Simulation summary

NaAl(CN2)2 [Pnma] / PBE0 / PBE0 band gap: 5.89 eV
C5H6CoO4 [P2/c] / r²SCAN+rVV10 shifted to the HSE06 gap / n(589 nm) at 38° from the a axis: 1.57 / index of refraction for b-polarized light (589 nm): 1.63 / n (λ = 589 nm, E at 37° to c): 1.66
MnNi₂Al₃ [P4/mmm, No. 123] / r2SCAN meta-GGA / E_form: -0.6 eV/atom
CeTh₃S₈ [I4/mmm, No. 139] / r2SCAN meta-GGA / volume: 25 Å³ per atom
Fm-3m Au(100) on P-1 HfZrO4(110) [baddeleyite (110)] / r²SCAN+rVV10 with HSE06 band edges (remark: this method failed a lab check: a barrier's change between two metals on one substrate) / n-type barrier height: 2.66 eV / p-type barrier height: 2.71 eV
MgPdSn2 [Cmcm] / r2SCAN meta-GGA / density of states at the Fermi energy including spin-orbit interaction: 0.33 per eV per atom
TaNbRuPt [Pmmm, No. 47] / r2SCAN meta-GGA / shear modulus: 96.5 GPa / elastic modulus (E): 258 GPa / Poisson ratio (ν): 0.33 / calculated density: 14.9 g/cc / bulk modulus: 257 GPa / universal anisotropy: 1.0
Hg2ZnTe3 [Cc], interstitial Hg / r²SCAN+rVV10 with HSE06 band edges (remark: further charges may be stable) / (+/2+) charge transition level above the VBM: 0.65 eV / (+/2+) charge transition level below the CBM: 0.01 eV / (0/+) charge transition level above the VBM: 0.66 eV / (0/+) charge transition level below the CBM: 0.00 eV
cubic sodium antimonide, conduction-band electrons / HSE06 + spin-orbit coupling / thermoelectric power at 600 K and a carrier density of 1e+18 cm⁻³: -447 μV/K / thermoelectric power at 600 K and a carrier density of 1e+19 cm⁻³: -274 μV/K / thermoelectric power at 600 K and a carrier density of 1e+20 cm⁻³: -135 μV/K
Y₄Ir₂In₅ [P2/m, No. 10] / r2SCAN meta-GGA / bare Drude plasma energy: 3.96 eV / minimum unscreened ħω_p over polarizations: 3.12 eV / energy of the lowest plasmon mode: 12.93 eV / −ε′/ε″ (633 nm): 0.48 / solar absorptance of an opaque sample: 36 % / luminous transmittance of a 10 nm thick film: 32 %
Pm-3m NdHg(110) on Fm-3m Cu(111), fit 3 / r²SCAN+rVV10 / work of separation: 2.51 J/m² / shortest interatomic distance across the interface: 2.67 Å / Φ(film) − Φ(substrate): -1.53 eV
Ba₂CuPtO₆ [P3̄m1, No. 164] / r²SCAN+U / magnitude of ms(Cu) with SOC: 0.84 Bohr magnetons / net μ_spin (SOC): 1.65 μB per formula unit
K2MnO4 [Pnma], double counting: following, bands: pbesol, kelvin: 600 / PBEsol+DMFT at 600 K, paramagnetic / Eg (DMFT, paramagnetic): 0.0 eV / largest long-time local moment (z component, paramagnetic DMFT): 0.97 Bohr magnetons / largest equal-time local moment along one axis in DMFT: 1.91 Bohr magnetons
MgZr₂Pd₂Zn₂ [C2/m, No. 12] / r2SCAN meta-GGA / ρλ along the worst axis: 19.5 ×10⁻¹⁶ Ω m²
NaLiS [P4/nmm, No. 129], conduction-band electrons / r²SCAN + spin-orbit coupling / peak thermoelectric power factor per relaxation time at 600 K for a thermopower magnitude of 100 μV/K or more: 6.5 ×10¹⁰ W/(m K² s) / peak thermoelectric power factor per relaxation time at 900 K for a thermopower magnitude of 100 μV/K or more: 13 ×10¹⁰ W/(m K² s)
Ni₂Sc₂O₇ [Fd3̄m, No. 227], vacant O site (VO), site 48f at 0.34 0.12 0.12, in equilibrium with the phases into which the crystal would decompose / r²SCAN with HSE06 band edges / formation energy (EF = Eg/2): 0.98 eV